Simulation summary

ScHf6N (space group C2/c); r2SCAN meta-GGA; ħω_p 2.06 eV; root mean square (RMS) electron velocity on the Fermi surface 2.18 ×10⁵ m/s; ρλ 27.8 ×10⁻¹⁶ Ω m²; lowest free-carrier plasma energy 1.64 eV; maximum Drude plasma frequency 2.53 eV; electrical resistivity times electron mean free path (ρ·λ) for transport along the best axis 20.5 ×10⁻¹⁶ Ω m²
TaSnSb (space group Fddd); r2SCAN meta-GGA; ħω_p 2.92 eV; root mean square (RMS) electron velocity on the Fermi surface 4.20 ×10⁵ m/s; ρλ 26.1 ×10⁻¹⁶ Ω m²; lowest free-carrier plasma energy 2.48 eV; maximum Drude plasma frequency 3.34 eV; electrical resistivity times electron mean free path (ρ·λ) for transport along the best axis 20.6 ×10⁻¹⁶ Ω m²
LaPd3Pt2 (space group P6/mmm); r2SCAN meta-GGA; ħω_p 4.43 eV; root mean square (RMS) electron velocity on the Fermi surface 4.12 ×10⁵ m/s; ρλ 11.2 ×10⁻¹⁶ Ω m²; lowest free-carrier plasma energy 3.46 eV; maximum Drude plasma frequency 5.91 eV; electrical resistivity times electron mean free path (ρ·λ) for transport along the best axis 6.57 ×10⁻¹⁶ Ω m²
C14 Laves phase TmRu2; r2SCAN meta-GGA; ħω_p 3.93 eV; root mean square (RMS) electron velocity on the Fermi surface 3.19 ×10⁵ m/s; ρλ 11.1 ×10⁻¹⁶ Ω m²; lowest free-carrier plasma energy 3.59 eV; maximum Drude plasma frequency 4.54 eV; electrical resistivity times electron mean free path (ρ·λ) for transport along the best axis 7.61 ×10⁻¹⁶ Ω m²
intermetallic TaNbV2Ni2 (space group Amm2, no. 38); r2SCAN meta-GGA; ħω_p 2.08 eV; root mean square (RMS) electron velocity on the Fermi surface 1.72 ×10⁵ m/s; ρλ 20.7 ×10⁻¹⁶ Ω m²; lowest free-carrier plasma energy 1.89 eV; maximum Drude plasma frequency 2.42 eV; electrical resistivity times electron mean free path (ρ·λ) for transport along the best axis 16.0 ×10⁻¹⁶ Ω m²
intermetallic Sr2Pd4AgGa3 (space group P-4m2, no. 115); r2SCAN meta-GGA; ħω_p 4.71 eV; root mean square (RMS) electron velocity on the Fermi surface 6.08 ×10⁵ m/s; ρλ 14.1 ×10⁻¹⁶ Ω m²; lowest free-carrier plasma energy 3.67 eV; maximum Drude plasma frequency 5.15 eV; electrical resistivity times electron mean free path (ρ·λ) for transport along the best axis 11.7 ×10⁻¹⁶ Ω m²
Y8As3PSe4 (space group R-3m, no. 166); r2SCAN meta-GGA; ħω_p 4.34 eV; root mean square (RMS) electron velocity on the Fermi surface 7.11 ×10⁵ m/s; ρλ 19.4 ×10⁻¹⁶ Ω m²; lowest free-carrier plasma energy 3.88 eV; maximum Drude plasma frequency 4.55 eV; electrical resistivity times electron mean free path (ρ·λ) for transport along the best axis 17.8 ×10⁻¹⁶ Ω m²
intermetallic TaRu2 (space group Pnma, no. 62); r2SCAN meta-GGA; ħω_p 3.57 eV; root mean square (RMS) electron velocity on the Fermi surface 3.47 ×10⁵ m/s; ρλ 14.2 ×10⁻¹⁶ Ω m²; lowest free-carrier plasma energy 2.56 eV; maximum Drude plasma frequency 4.02 eV; electrical resistivity times electron mean free path (ρ·λ) for transport along the best axis 11.1 ×10⁻¹⁶ Ω m²